Calculated properties

Task: estimate the r²SCAN result for the potassium tin tantalum oxide KSn2Ta3O10 (P4/mmm, no. 123).
Answer: total spin moment per formula unit 0.00 μB

Q: What does r2SCAN+rVV10 give for the potassium iridium telluride KIrTe3 (P21/m, no. 11)?
A: The total spin moment per formula unit is 0.00 μB.

Task: estimate the r²SCAN result for silver(I) nitrate (R3c, no. 161).
Answer: total spin moment per formula unit 0.00 μB

Task: estimate the r²SCAN result for U2Mo (Fmmm).
Answer: total spin moment per formula unit 0.00 μB

Q: What does r²SCAN give for In1 Mg1 N3 Si1 (P61, no. 169)?
A: The total spin moment per formula unit is 0.00 μB.

Task: estimate the r2SCAN+rVV10 result for CrB-type tantalum monoboride.
Answer: total spin moment per formula unit 0.00 μB

Q: What does r²SCAN give for magnesium oxalate (P21/c, no. 14)?
A: The total spin moment per formula unit is 0.00 μB.

Q: What does r2SCAN+rVV10 give for beta-eucryptite (LiAlSiO4) (P6422, no. 181)?
A: The total spin moment per formula unit is 0.00 μB.

Q: What does r2SCAN+rVV10 give for In2 P4 Si1 Zn1 (I-42m, no. 121)?
A: The total spin moment per formula unit is 0.00 μB.

Task: estimate the r²SCAN result for YMgGe (P-62m).
Answer: total spin moment per formula unit 0.91 μB

Task: estimate the r²SCAN result for lutetium carbodiimide (R-3c, no. 167).
Answer: total spin moment per formula unit 0.00 μB

Task: estimate the RPBE result for LaCoGe3 (I4mm).
Answer: total spin moment per formula unit 0.00 μB